First-principles data

At the DD-RSH-CAM level, Va_Cu in AgCuAl2Se4 [I-42m] shows a (0/-) defect level above the top of the valence band of 0.14 eV and a (0/-) defect level below the bottom of the conduction band of 2.21 eV.

According to r2SCAN with HSE06 band edges, Li on Be's site in Zn3BeO4 [Pmn21] (remark: further charges may be stable) has a (0/-) defect level above the top of the valence band of 0.80 eV and a (0/-) defect level below the bottom of the conduction band of 2.68 eV.

According to DD-RSH-CAM, Va_S in CaB4S7 [Pmn21] (4b site (0.12, 0.33, 0.47)) (remark: further charges may be stable) has a (2+/0) defect level above the top of the valence band of 2.39 eV, a (2+/0) defect level below the bottom of the conduction band of 1.79 eV, a (0/-) defect level above the top of the valence band of 2.51 eV, a (0/-) defect level below the bottom of the conduction band of 1.67 eV, a (-/2-) defect level above the top of the valence band of 2.84 eV and a (-/2-) defect level below the bottom of the conduction band of 1.34 eV.

At the DD-RSH-CAM level, K_Ba in BaZn2(PO4)2 [P21/c] (remark: further charges may be stable) shows a (0/-) defect level above the top of the valence band of 2.55 eV and a (0/-) defect level below the bottom of the conduction band of 6.35 eV.

According to r2SCAN with HSE06 band edges, Ge on As's site in wurtzite GaAs [P63mc] has a (0/-) defect level above the top of the valence band of 0.04 eV and a (0/-) defect level below the bottom of the conduction band of 1.31 eV. Experimentally, GaAs (F-43m) has a defect level above the valence band of 0.043 eV (for Ge, 300 K, acceptor) and a defect level above the valence band of 0.04 eV (for Ge, acceptor).

At the r2SCAN with HSE06 band edges level, Va_O in MgCd7O8 [P3m1] (Wyck. 1b, frac. coords. 1/3 2/3 0.89) (remark: further charges may be stable; Its formation energy is below zero at every Fermi level, so either the crystal takes up this defect in bulk, or a competing phase that would limit it isn't listed) shows a (2+/0) defect level above the top of the valence band of 1.05 eV and a (2+/0) defect level below the bottom of the conduction band of 0.41 eV.

According to hybrid DFT (HSE06), Ge_As in RbMgAsI6 [P312] has a (+/0) defect level above the top of the valence band of 0.61 eV, a (+/0) defect level below the bottom of the conduction band of 2.61 eV, a (0/-) defect level above the top of the valence band of 1.17 eV and a (0/-) defect level below the bottom of the conduction band of 2.05 eV.

At the DFT (r2SCAN) level, Ta_Zr–C_O in monoclinic ZrO2 (remark: at or just beyond a band edge in HSE06) shows a (-/2-) defect level above the top of the valence band of 4.47 eV.

According to r2SCAN+rVV10 with HSE06 band edges, Va_S in In2SeS2 [P-3m1] (remark: further charges may be stable; By its imaginary polar vibration the perfect crystal would distort at 0 K, and these numbers are for the undistorted form) has a (2+/+) defect level above the top of the valence band of 1.05 eV, a (2+/+) defect level below the bottom of the conduction band of 0.00 eV, a (+/0) defect level above the top of the valence band of 1.05 eV and a (+/0) defect level below the bottom of the conduction band of 0.00 eV.

According to PBE0, Ga_Zn–Ag_Zn in wurtzite ZnO has a (+/0) defect level above the top of the valence band of 1.13 eV.

At the hybrid DFT (HSE06) level, O_i in MgZn3O4 [Cm] (remark: further charges may be stable) shows a (0/2-) defect level above the top of the valence band of 2.85 eV and a (0/2-) defect level below the bottom of the conduction band of 0.23 eV.

At the DD-RSH-CAM level, Va_F in SrSF [Cmce] (remark: further charges may be stable) shows a (+/-) defect level above the top of the valence band of 1.21 eV, a (+/-) defect level below the bottom of the conduction band of 2.69 eV, a (-/3-) defect level above the top of the valence band of 2.99 eV and a (-/3-) defect level below the bottom of the conduction band of 0.92 eV.